Calculated properties

| crystal | symmetry | method | result |
|---|---|---|---|
| Sr2NbMoO6 | P4/mcc | r2SCAN | unit cell volume (20 atoms) 259.0 Å³; volume per atom 12.95 Å³ |
| Ba3Cu4 | R-3m | rev-vdW-DF2 | volume of the conventional unit cell (hexagonal axes) 628.9 Å³; number of atoms in the cell 21; volume per atom 29.95 Å³ |
| MoWN | Pmmn | HSE06 | cell volume 70.92 Å³; number of formula units Z 2 |
| SnSSe | Pccm | rVV10 | conventional cell volume 373.3 Å³; number of atoms in the cell 12; volume per atom 31.11 Å³ |
| VFe4AlPb2 | R-3m | PBEsol | unit-cell volume (hexagonal axes, Z = 3) 324.7 Å³ |
| Ti3NbSiC2 | Cmcm | HSE06 | unit-cell volume 355.7 Å³; number of formula units Z 4 |
| Pd3PtSn4 | Pm | PET-MAD-S 1.6 (machine-learned potential) | cell volume 156.0 Å³; number of atoms in the cell 8; volume per atom 19.50 Å³ |
| HfNiSiGe | Pm | PBEsol | unit cell volume 118.3 Å³; number of atoms in the cell 8 |
| LiBa2Bi3 | P2_1/m | r2SCAN+rVV10 | conventional cell volume 445.1 Å³; number of atoms in the cell 12 |
| YB2C2 | I4/mcm | r2SCAN | cell volume V (Z = 4) 204.6 Å³; volume per atom 10.23 Å³ |
| InGa3Al2P2As4 | P1 | PBEsol | cell volume V 272.0 Å³; number of atoms in the cell 12 |
| PdNiGe2 | P2_1/m | LDA | cell volume V 113.4 Å³; number of atoms in the cell 8; volume per atom 14.17 Å³ |
| GaAl5Sb5As | Cm | r2SCAN+SOC | volume of the unit cell 677.1 Å³; number of formula units Z 2; volume per atom 28.21 Å³ |
| Ir7Al | Fm-3m | PET-MAD-S 1.6 (machine-learned potential) | volume of the unit cell (Z = 4) 451.3 Å³ |
| Pd2AuCu3 | P4/mmm | LDA | cell volume 77.91 Å³; number of formula units Z 1 |
| spinel HgCr2Se4 | - | vdW-DF-cx | volume of the unit cell 1243 Å³; number of atoms in the cell 56; volume per atom 22.20 Å³ |